TaPt2S2Se4 in P3m1, +1% uniaxial strain along [11-20] by r2SCAN+D3(BJ) -> mean transverse strain -0.390 %